{"formula": "cubic antiperovskite Ca3NP", "xc": "PBEsol", "volume of the conventional unit cell [Å³]": 102.0, "number of formula units Z": 1}
{"formula": "KTiCd5", "sg": "P3m1", "xc": "r2SCAN", "volume of the conventional unit cell [Å³]": 1188, "number of atoms in the cell": 49, "volume per atom [Å³]": 24.25}
{"formula": "Mg2HfSn", "sg": "P4/mmm", "xc": "r2SCAN", "volume of the conventional unit cell (Z = 1) [Å³]": 83.56, "volume per atom [Å³]": 20.89}
{"formula": "Ag7TaO6", "sg": "R3", "xc": "MACE-MPA-0+D3(BJ) (machine-learned potential)", "volume of the conventional unit cell (hexagonal axes) [Å³]": 672.5, "number of formula units Z": 3}
{"formula": "CaTaB4", "sg": "P6/mmm", "xc": "r2SCAN", "volume of the conventional unit cell [Å³]": 62.16, "number of formula units Z": 1, "volume per atom [Å³]": 10.36}
{"formula": "WC-type tantalum monocarbide", "xc": "PBE", "volume of the conventional unit cell (2 atoms) [Å³]": 23.01}
{"formula": "RuCoPbO6", "sg": "P312", "xc": "PBEsol", "volume of the conventional unit cell (Z = 1) [Å³]": 108.8}
{"formula": "MgAl2GeN4", "sg": "Pmn21", "xc": "r2SCAN+rVV10", "volume of the conventional unit cell [Å³]": 175.8, "number of formula units Z": 2, "volume per atom [Å³]": 10.99}
{"formula": "W4Mo3", "sg": "I4/mmm", "xc": "r2SCAN", "volume of the conventional unit cell [Å³]": 221.8, "number of formula units Z": 2}
{"formula": "MoFeB2", "sg": "Pmc2_1", "xc": "PBEsol", "volume of the conventional unit cell [Å³]": 72.95, "number of formula units Z": 2, "volume per atom [Å³]": 9.119}
{"formula": "Fe2Co3Pt4", "sg": "C2/m", "xc": "r2SCAN", "volume of the conventional unit cell (18 atoms) [Å³]": 241.5}
{"formula": "Pb2BiIr3O11", "sg": "Pn-3", "xc": "r2SCAN", "volume of the conventional unit cell (Z = 4) [Å³]": 865.6}
{"formula": "Sc4CI4Cl", "sg": "C2/m", "xc": "r2SCAN+rVV10", "volume of the conventional unit cell [Å³]": 521.8, "number of formula units Z": 2, "volume per atom [Å³]": 26.09}
{"formula": "MgAg2ZnGa2", "sg": "P2_1/m", "xc": "r2SCAN", "volume of the conventional unit cell [Å³]": 218.9, "number of formula units Z": 2}
{"formula": "AlIrO4", "sg": "Cmmm", "xc": "r2SCAN", "volume of the conventional unit cell (12 atoms) [Å³]": 118.2}
{"formula": "Ga2SbB2As5", "sg": "Imm2", "xc": "r2SCAN", "volume of the conventional unit cell [Å³]": 396.2, "number of formula units Z": 2}